Computed values

CoTi4Te4 (cobalt titanium telluride) in I4/m by PBEsol => total magnetic moment per formula unit 0.00 μB
Y-Pd-Pt-Al compound YPdPt6Al4 in I4/mmm by r2SCAN => magnetic moment per formula unit 0.00 μB
K3Ca2HfO6 (potassium calcium hafnium oxide) in C2/m by r2SCAN => total spin moment 1.00 μB/formula unit
Cd2YBaLi2NaSb4 in P21/m by r2SCAN => net magnetic moment 0.00 μB per formula unit
CaPt2Si2 (calcium platinum silicide) in P4/nmm by r2SCAN => total magnetic moment 0.00 μB per formula unit
Ta-Zr-Cr-Ru compound TaZrCrRu in P4mm by r2SCAN (remark: another spin order may be lower) => total magnetic moment per formula unit 0.78 μB
alpha-Ga4GeO8 in C2/m by PBE => total spin moment 0.00 μB per formula unit
Ba2Ca2Cu3O8 (barium calcium copper oxide) in I4/mmm by r2SCAN => magnetic moment 0.00 μB per formula unit
double perovskite TiNd2MgO6 by HSE06 (remark: other calculations of this phase find no net moment) => total spin moment 6.0 μB/formula unit
cubic GaMn3 in Fm-3m by r2SCAN (remark: not the ground state) => net magnetic moment 6.07 μB/formula unit
Cs4Fe2O5 in P321 by r2SCAN+rVV10 => net magnetic moment 0.00 μB/formula unit
NaLiO6 (sodium lithium oxide) in I-42d by r2SCAN (remark: the magnetic order is undecided) => magnetic moment per formula unit 0.00 μB